Simulation summary

Compound, Symmetry, Method, Remark, Result
monoclinic O₂Zr₅, C2/c, r2SCAN, -, C46 -9.0 GPa
trigonal Ge₇Ta₁₀, P3̄1m, r2SCAN, -, C11 360 GPa; C12 138 GPa; C13 123 GPa; C33 354 GPa; C44 81.2 GPa; C15 12.5 GPa
orthorhombic Al₅NiPtSr, Imm2, r2SCAN, -, C44 47.9 GPa; C55 54.4 GPa; C66 75.7 GPa
orthorhombic Cu₂Ga₅Sr, Immm, r2SCAN, -, C44 40.6 GPa; C55 31.0 GPa; C66 52.4 GPa
triclinic AgCa₂CuF₈, P1̄, r2SCAN, -, C45 -5.8 GPa; C46 0.2 GPa; C56 -4.7 GPa
monoclinic AgCaLaTe₃, P2₁/m, r2SCAN+rVV10, -, C44 19.3 GPa; C55 18.6 GPa; C66 37.1 GPa; C15 -6.1 GPa; C25 -2.3 GPa; C35 -8.5 GPa
orthorhombic Ca₂O₄V, Pbam, r2SCAN+U, -, C11 263 GPa; C12 109 GPa; C13 66.0 GPa; C22 218 GPa; C23 100 GPa; C33 265 GPa
trigonal Cl₁₈CsFeLaZr₆, P3̄1c, r2SCAN+rVV10, -, C11 36.4 GPa; C12 13.6 GPa; C13 13.3 GPa; C33 38.6 GPa; C44 10.2 GPa; C15 -2.0 GPa
orthorhombic Ga₅Ni₂Sr, Immm, r2SCAN, -, C44 46.5 GPa; C55 46.8 GPa; C66 64.2 GPa
CH7CuN9, C2/c, r2SCAN+rVV10, -, C46 8.5 GPa
monoclinic Cu₂Ga₂Pd, C2/m, r2SCAN, -, C46 -8.3 GPa
monoclinic AuKN₄O₁₂, P2₁/c, r2SCAN, -, C46 -2.3 GPa
MnAl2Sb2(PO4)6, R-3, r2SCAN+U, -, C11 161 GPa; C12 12.8 GPa; C13 82.1 GPa; C33 172 GPa; C44 61.0 GPa; C14 -9.3 GPa
tetragonal C₁₀H₆CuN₄NiS₄, P4₂/mmc, r2SCAN+rVV10, -, C11 82.2 GPa; C12 26.1 GPa; C13 6.9 GPa; C33 34.4 GPa; C44 2.3 GPa; C66 2.1 GPa
monoclinic AgAs₂O₆, C2/c, r2SCAN, elastically unstable, C44 23.8 GPa; C55 24.4 GPa; C66 -18.7 GPa; C15 -3.0 GPa; C25 -3.4 GPa; C35 -13.0 GPa
Zr3TaSi2, Fmm2, r2SCAN, -, C44 93.9 GPa; C55 136 GPa; C66 131 GPa
rhombohedral FMnO, R3̄m, r2SCAN+U, elastically unstable, C11 171 GPa; C12 148 GPa; C13 98.7 GPa; C33 295 GPa; C44 80.8 GPa; C14 72.9 GPa
monoclinic C₂₆H₁₉N₃O₆, C2, r2SCAN+rVV10, -, C46 2.4 GPa
triclinic PS₂ScSe₂, P1̄, r2SCAN+rVV10, -, C11 82.9 GPa; C12 5.7 GPa; C13 10.7 GPa; C22 58.4 GPa; C23 5.0 GPa; C33 24.8 GPa
triclinic Fe₁₁O₁₂, P1̄, r2SCAN+U, -, C24 -15.0 GPa; C25 2.7 GPa; C26 1.9 GPa; C34 -1.2 GPa; C35 4.8 GPa; C36 6.1 GPa
triclinic La₄O₁₂Zr₃, P1, r2SCAN, -, C44 54.7 GPa; C55 59.3 GPa; C66 73.8 GPa; C14 1.9 GPa; C15 15.2 GPa; C16 -6.3 GPa
orthorhombic FeRuV₆, Cmmm, r2SCAN, -, C11 338 GPa; C12 85.1 GPa; C13 77.7 GPa; C22 291 GPa; C23 162 GPa; C33 279 GPa
K3B6O10Br, R3m, r2SCAN, -, C11 133 GPa; C12 27.9 GPa; C13 41.2 GPa; C33 62.4 GPa; C44 43.1 GPa; C14 19.5 GPa
monoclinic F₂O₂Zn, P2/c, r2SCAN+rVV10, -, C44 26.1 GPa; C55 4.3 GPa; C66 3.1 GPa; C15 0.3 GPa; C25 -1.6 GPa; C35 0.6 GPa
FeAlSi2, Cmcm, r2SCAN, -, C44 84.5 GPa; C55 143 GPa; C66 80.9 GPa
triclinic RhS₁₀Ti₅, P1̄, r2SCAN, -, C44 47.9 GPa; C55 55.9 GPa; C66 46.6 GPa; C14 2.4 GPa; C15 -3.5 GPa; C16 4.0 GPa
Li4PtGaO6, C2, r2SCAN, -, C44 51.1 GPa; C55 51.3 GPa; C66 77.2 GPa; C15 16.9 GPa; C25 -13.0 GPa; C35 2.4 GPa
YCuZnGa2, I-4m2, r2SCAN, -, C11 171 GPa; C12 40.0 GPa; C13 72.3 GPa; C33 150 GPa; C44 49.3 GPa; C66 45.3 GPa
monoclinic Ag₂Se₃Si, P2₁/c, r2SCAN, -, C11 53.7 GPa; C12 26.5 GPa; C13 25.0 GPa; C22 59.9 GPa; C23 29.1 GPa; C33 52.2 GPa
ZnGa3ON3, P1, r2SCAN, -, C24 -0.7 GPa; C25 -0.1 GPa; C26 -0.6 GPa; C34 -1.6 GPa; C35 -0.3 GPa; C36 -0.4 GPa
orthorhombic Ga₆LaMg, Pmm2, r2SCAN, elastically unstable, C11 91.0 GPa; C12 40.6 GPa; C13 59.1 GPa; C22 88.0 GPa; C23 56.1 GPa; C33 61.8 GPa
Ca5Au4Ge, P4/mmm, r2SCAN, -, C11 82.0 GPa; C12 40.7 GPa; C13 41.2 GPa; C33 80.8 GPa; C44 29.1 GPa; C66 26.3 GPa